First-principles data

NbNi2Si2 [P4/mbm]
functional: PET-OMat-S (machine-learned potential)
volume of the conventional unit cell (10 atoms): 126.8 Å³